Rb (space group I41/amd) by DFT (r2SCAN) -> energy above the convex hull 61 meV/atom, cohesive energy per atom 0.69 eV per atom, D(E_F) 0.88 per eV per atom, bare electronic specific heat coefficient γ 2.08 mJ/(mol K²), ρ_calc 1.46 g/cc; vs experiment: Rb (Im-3m): cohesive energy = 80.9 kJ/mol (atomization energy), Sommerfeld coefficient = 2.41 mJ/(mol K²) (low-temperature calorimetry), density = 1.53 g/cm³ (at STP)
Nb2C (space group Pbcn) by PBEsol+DMFT at 600 K with a fixed double counting -> magnetic-ion PDOS normalized to the total DOS at the poorer DMFT gap edge (0 when the gap is absent or determined by a wide band) 0.00 %, electronic heat capacity coefficient by DMFT 3.36 mJ/(mol K²); vs experiment: NbC0.5 (alloy, orthorhombic): Sommerfeld coefficient = 0.839 mJ/(mol K²)
ZrCuGeSb (space group P4/nmm) by DFT (r2SCAN) -> energy above the convex hull 41 meV/atom, cohesive energy per atom 4.46 eV per atom, D(E_F) 0.15 per eV per atom, bare electronic specific heat coefficient γ 1.36 mJ/(mol K²), ρ_calc 7.71 g/cc, ΔH_f (incl. SOC) -0.456 eV per atom
Zn6AgPt2 (space group C2/m) by DFT (r2SCAN) -> energy above the convex hull 56 meV/atom, cohesive energy per atom 2.90 eV per atom, D(E_F) 0.29 per eV per atom, bare electronic specific heat coefficient γ 6.12 mJ/(mol K²), ρ_calc 11.43 g/cc, ΔH_f (incl. SOC) -0.321 eV per atom
Nb2S (space group P4/nmm) by r2SCAN+D4, harmonic, at constant volume -> harmonic heat capacity at 298 K by r2SCAN 68.1 J/(mol K)
Ce2OsN3 (space group Immm) by DFT (r2SCAN) -> energy above the convex hull 0.0 meV/atom, cohesive energy per atom 6.34 eV per atom, D(E_F) 0.59 per eV per atom, bare electronic specific heat coefficient γ 8.40 mJ/(mol K²), ρ_calc 10.09 g/cc, ΔH_f (incl. SOC) -1.272 eV per atom
K3BS3 (space group P21/c) by r2SCAN, harmonic, at constant volume -> harmonic heat capacity at 298 K by r2SCAN 152.6 J/(mol K)
La3BiTe2 (space group Cmmm) by r2SCAN+rVV10 -> energy above the convex hull 0.0 meV/atom, cohesive energy per atom 5.05 eV per atom, D(E_F) 0.52 per eV per atom, bare electronic specific heat coefficient γ 7.32 mJ/(mol K²), ρ_calc 7.05 g/cc, ΔH_f (incl. SOC) -1.670 eV per atom
AlTi2Zr (space group P4/mmm) by DFT (r2SCAN) -> energy above the convex hull 36 meV/atom, cohesive energy per atom 4.93 eV per atom, D(E_F) 0.55 per eV per atom, bare electronic specific heat coefficient γ 5.20 mJ/(mol K²), ρ_calc 4.86 g/cc
TiHfGe2Te2 (space group P4mm) by PBEsol+DMFT -> γ 2.808 mJ/(mol K²)
GaAu2NiO6 (space group C2/c) by r2SCAN+U -> lattice vibrational entropy at 50 K 12 J/(mol K), lattice vibrational entropy at 100 K 48 J/(mol K), lattice vibrational entropy at 200 K 125 J/(mol K), lattice vibrational entropy at 298 K 192 J/(mol K), lattice vibrational entropy at 600 K 340 J/(mol K), lattice vibrational entropy at 1000 K 460 J/(mol K)
Ru (space group R-3m) by PBEsol+DMFT -> γ 2.415 mJ/(mol K²); vs experiment: Ru (A3, P63/mmc): Sommerfeld coefficient = 2.8 mJ/(mol K²)
fcc Ir (space group Fm-3m) by PET-OMAD-S (machine-learned potential) -> directionally averaged linear coefficient of thermal expansion (CTE) at 300 K 6.951 ×10⁻⁶ K⁻¹, average Grüneisen parameter at 300 K 2.847, constant-pressure heat capacity at 300 K 24.30 J/(mol K), entropy at 298.15 K 34.30 J/(mol K); vs experiment: linear thermal expansion coefficient = 6.4 10⁻⁶/K (fcc), Grüneisen parameter = 1.97, heat capacity = 26 J/(mol K) (291 to 373 K), standard entropy = 36.4 J/(mol K) (fcc, 298 K)
IrFeBa2O6 (space group P-3m1) by r2SCAN+U -> energy above the convex hull 0.0 meV/atom, D(E_F) 0.19 per eV per atom, bare electronic specific heat coefficient γ 4.5 mJ/(mol K²), ρ_calc 7.64 g/cc, ΔH_f (incl. SOC) -2.151 eV per atom
AlCu3Ca4 (space group Pmm2) by DFT (r2SCAN) -> energy above the convex hull 55 meV/atom, cohesive energy per atom 3.07 eV per atom, D(E_F) 0.62 per eV per atom, bare electronic specific heat coefficient γ 11.60 mJ/(mol K²), ρ_calc 3.15 g/cc
ULiO3 (space group R3c) by r2SCAN+U -> lattice vibrational entropy at 50 K 9.5 J/(mol K), lattice vibrational entropy at 100 K 30.5 J/(mol K), lattice vibrational entropy at 200 K 74.5 J/(mol K), lattice vibrational entropy at 298 K 111.5 J/(mol K), lattice vibrational entropy at 600 K 188.5 J/(mol K), lattice vibrational entropy at 1000 K 250.0 J/(mol K)
LaSbSiO6 (space group P-31c) by r2SCAN, quasi-harmonic to first order, at constant pressure, with the electrons' part, if any -> constant-pressure heat capacity C_p at 300 K computed with the r2SCAN functional 159.3 J/(mol K)
Al6Ca4O12S (space group I-43m) by DFT (r2SCAN) -> C_V at 50 K 62 J/(mol K), C_V at 100 K 166 J/(mol K), C_V at 200 K 313 J/(mol K), C_V at 298 K 402 J/(mol K), C_V at 600 K 515 J/(mol K), C_V at 1000 K 550 J/(mol K)
InY2Se (space group Cmcm) by r2SCAN+rVV10 -> energy above the convex hull 0.0 meV/atom, cohesive energy per atom 4.86 eV per atom, D(E_F) 0.44 per eV per atom, bare electronic specific heat coefficient γ 4.20 mJ/(mol K²), ρ_calc 6.00 g/cc
In2AuNa (space group Cmcm) by DFT (r2SCAN) -> energy above the convex hull 0.0 meV/atom, cohesive energy per atom 2.71 eV per atom, D(E_F) 0.31 per eV per atom, bare electronic specific heat coefficient γ 2.96 mJ/(mol K²), ρ_calc 8.07 g/cc, ΔH_f (incl. SOC) -0.394 eV per atom
BiGeTe3 (space group C2/m) by r2SCAN+rVV10 -> lattice vibrational entropy at 50 K 54.5 J/(mol K), lattice vibrational entropy at 100 K 120.0 J/(mol K), lattice vibrational entropy at 200 K 200.0 J/(mol K), lattice vibrational entropy at 298 K 248.5 J/(mol K), lattice vibrational entropy at 600 K 334.5 J/(mol K), lattice vibrational entropy at 1000 K 398.5 J/(mol K)
MoCuF6 (space group P-1) by r2SCAN+U -> lattice vibrational entropy at 50 K 17.6 J/(mol K), lattice vibrational entropy at 100 K 57.6 J/(mol K), lattice vibrational entropy at 200 K 136.0 J/(mol K), lattice vibrational entropy at 298 K 197.6 J/(mol K), lattice vibrational entropy at 600 K 323.2 J/(mol K), lattice vibrational entropy at 1000 K 422.4 J/(mol K)
Cu2YGeSi (space group I4mm) by DFT (r2SCAN) -> energy above the convex hull 0.0 meV/atom, cohesive energy per atom 4.68 eV per atom, D(E_F) 0.23 per eV per atom, bare electronic specific heat coefficient γ 2.65 mJ/(mol K²), ρ_calc 6.53 g/cc
CoNi4Rh4 (space group I4/mmm) by DFT (r2SCAN) -> energy above the convex hull 22 meV/atom, cohesive energy per atom 5.00 eV per atom, D(E_F) 1.04 per eV per atom, bare electronic specific heat coefficient γ 22.14 mJ/(mol K²), ρ_calc 10.64 g/cc
MnAu6Zn8 (space group R-3) by DFT (r2SCAN) -> energy above the convex hull 21 meV/atom, cohesive energy per atom 2.57 eV per atom, D(E_F) 0.32 per eV per atom, bare electronic specific heat coefficient γ 11.2 mJ/(mol K²), ρ_calc 11.23 g/cc, ΔH_f (incl. SOC) -0.222 eV per atom
NiCoMo2 (100) (space group I4/mmm), 3.7 Å thick film by PBEsol+DMFT -> γ 11.428 mJ/(mol K²)
Sr3BN3 (space group P4/mmm) by DFT (r2SCAN) -> C_V at 50 K 33.6 J/(mol K), C_V at 100 K 79.8 J/(mol K), C_V at 200 K 121.8 J/(mol K), C_V at 298 K 139.3 J/(mol K), C_V at 600 K 159.6 J/(mol K), C_V at 1000 K 168.0 J/(mol K)
Ga2BP3 (space group P3m1) by DFT-PBEsol -> lowest zone-centre optic mode frequency (negative when imaginary) 74.83 cm⁻¹, directionally averaged linear coefficient of thermal expansion (CTE) at 300 K 4.883 ×10⁻⁶ K⁻¹, basal-plane linear expansion coefficient α_⊥ at 300 K 5.716 ×10⁻⁶ K⁻¹, linear thermal expansion coefficient parallel to the c axis at 300 K 3.217 ×10⁻⁶ K⁻¹, average Grüneisen parameter at 300 K 0.743, constant-pressure heat capacity at 300 K 122.10 J/(mol K)
PdSe2 (space group P21/c), at p = 1 GPa by PBEsol+DMFT -> γ 2.322 mJ/(mol K²)
Zn2Pd3Si (space group Cmmm) by DFT (r2SCAN) -> energy above the convex hull 50 meV/atom, cohesive energy per atom 3.84 eV per atom, D(E_F) 0.34 per eV per atom, bare electronic specific heat coefficient γ 4.80 mJ/(mol K²), ρ_calc 9.54 g/cc
Ag3TaTe2Se2 (space group Cmm2) by r2SCAN+rVV10 -> lattice vibrational entropy at 50 K 73.6 J/(mol K), lattice vibrational entropy at 100 K 157.6 J/(mol K), lattice vibrational entropy at 200 K 276.0 J/(mol K), lattice vibrational entropy at 298 K 351.2 J/(mol K), lattice vibrational entropy at 600 K 488.0 J/(mol K), lattice vibrational entropy at 1000 K 589.6 J/(mol K)
Sr3MnN3 (space group P63/m) by DFT (r2SCAN) -> lattice vibrational entropy at 50 K 17.5 J/(mol K), lattice vibrational entropy at 100 K 60.2 J/(mol K), lattice vibrational entropy at 200 K 136.5 J/(mol K), lattice vibrational entropy at 298 K 192.5 J/(mol K), lattice vibrational entropy at 600 K 304.5 J/(mol K), lattice vibrational entropy at 1000 K 392.0 J/(mol K)